Simulation summary

* ordered Cd0.5Zn0.5O (I-42d): DFT-r2SCAN electron eff. mass (ab plane) 0.11 m₀, electron effective mass along c 0.10 m₀